We ran r²SCAN on cubic radium magnesium molybdenum oxide (Ra<sub>2</sub>MgMoO<sub>6</sub>) (No. 225) and found that its Ra root mean square displacement (1D RMSD) at 0 K is 0.030 Å, its Mg root mean square displacement (1D RMSD) at 0 K is 0.054 Å, its Mo root mean square displacement (1D RMSD) at 0 K is 0.030 Å and its O root mean square displacement (1D RMSD) at 0 K is 0.056 Å.

We ran r²SCAN on orthorhombic strontium copper oxide (SrCu<sub>2</sub>O<sub>3</sub>) (No. 65) and found that its Sr root mean square displacement (1D RMSD) at 0 K is 0.039 Å, its Cu root mean square displacement (1D RMSD) at 0 K is 0.040 Å and its O root mean square displacement (1D RMSD) at 0 K is 0.060 Å.

When monoclinic lanthanum indium oxide (LaInO<sub>3</sub>) (No. 11) is calculated with r²SCAN, the La root mean square displacement (1D RMSD) at 0 K is 0.033 Å, the In root mean square displacement (1D RMSD) at 0 K is 0.034 Å and the O root mean square displacement (1D RMSD) at 0 K is 0.059 Å.

When cubic sodium calcium iridium hydride (NaCaIrH<sub>6</sub>) (No. 216) is calculated with r²SCAN, the Na root mean square displacement (1D RMSD) at 0 K is 0.067 Å, the Ca root mean square displacement (1D RMSD) at 0 K is 0.051 Å, the Ir root mean square displacement (1D RMSD) at 0 K is 0.032 Å and the H root mean square displacement (1D RMSD) at 0 K is 0.140 Å.

We ran r²SCAN on orthorhombic GaAsO<sub>4</sub> (No. 20) and found that its Ga root mean square displacement (1D RMSD) at 0 K is 0.042 Å, its As root mean square displacement (1D RMSD) at 0 K is 0.039 Å and its O root mean square displacement (1D RMSD) at 0 K is 0.064 Å.

We ran r²SCAN on Na2ZnCl4 (Pnma) and found that its Na root mean square displacement (1D RMSD) at 0 K is 0.078 Å, its Zn root mean square displacement (1D RMSD) at 0 K is 0.054 Å and its Cl root mean square displacement (1D RMSD) at 0 K is 0.066 Å.

When Ba3ZnB5O10(PO4) (Pmn2_1, orthorhombic) is calculated with r²SCAN, the Ba root mean square displacement (1D RMSD) at 0 K is 0.038 Å, the Zn root mean square displacement (1D RMSD) at 0 K is 0.043 Å, the B root mean square displacement (1D RMSD) at 0 K is 0.052 Å, the P root mean square displacement (1D RMSD) at 0 K is 0.042 Å and the O root mean square displacement (1D RMSD) at 0 K is 0.058 Å.

We ran r²SCAN on tetragonal rhenium aluminum germanide (ReAlGe) (No. 107) and found that its Re root mean square displacement (1D RMSD) at 0 K is 0.025 Å, its Al root mean square displacement (1D RMSD) at 0 K is 0.046 Å and its Ge root mean square displacement (1D RMSD) at 0 K is 0.035 Å.

We ran r²SCAN on RbNdW2O8 (C2/c) and found that its Rb root mean square displacement (1D RMSD) at 0 K is 0.048 Å, its Nd root mean square displacement (1D RMSD) at 0 K is 0.031 Å, its W root mean square displacement (1D RMSD) at 0 K is 0.028 Å and its O root mean square displacement (1D RMSD) at 0 K is 0.057 Å.

We ran r²SCAN+rVV10 on orthorhombic Bi<sub>4</sub>Se<sub>3</sub>S<sub>3</sub> (No. 26) and found that its Bi root mean square displacement (1D RMSD) at 0 K is 0.038 Å, its Se root mean square displacement (1D RMSD) at 0 K is 0.045 Å and its S root mean square displacement (1D RMSD) at 0 K is 0.055 Å.

When AlCr5S8 (F-43m) is calculated with r²SCAN, the Al root mean square displacement (1D RMSD) at 0 K is 0.050 Å, the Cr root mean square displacement (1D RMSD) at 0 K is 0.043 Å and the S root mean square displacement (1D RMSD) at 0 K is 0.048 Å.

When orthorhombic antiperovskite Ca<sub>3</sub>PN is calculated with r²SCAN, the Ca root mean square displacement (1D RMSD) at 0 K is 0.053 Å, the P root mean square displacement (1D RMSD) at 0 K is 0.057 Å and the N root mean square displacement (1D RMSD) at 0 K is 0.058 Å.

We ran r²SCAN on InAlN2 (Pmc21) and found that its In root mean square displacement (1D RMSD) at 0 K is 0.033 Å, its Al root mean square displacement (1D RMSD) at 0 K is 0.043 Å and its N root mean square displacement (1D RMSD) at 0 K is 0.050 Å.

When monoclinic Cu<sub>2</sub>NiSiO<sub>5</sub> (No. 12) is calculated with r²SCAN+U, the Cu root mean square displacement (1D RMSD) at 0 K is 0.042 Å, the Ni root mean square displacement (1D RMSD) at 0 K is 0.041 Å, the Si root mean square displacement (1D RMSD) at 0 K is 0.041 Å and the O root mean square displacement (1D RMSD) at 0 K is 0.054 Å.

When tetragonal copper indium telluride (CuIn<sub>5</sub>Te<sub>8</sub>) (No. 111) is calculated with r²SCAN+rVV10, the Cu root mean square displacement (1D RMSD) at 0 K is 0.056 Å, the In root mean square displacement (1D RMSD) at 0 K is 0.044 Å and the Te root mean square displacement (1D RMSD) at 0 K is 0.043 Å.

We ran r²SCAN on tetragonal Sc-Au compound ScAu<sub>4</sub> (No. 87) and found that its Sc root mean square displacement (1D RMSD) at 0 K is 0.044 Å and its Au root mean square displacement (1D RMSD) at 0 K is 0.033 Å.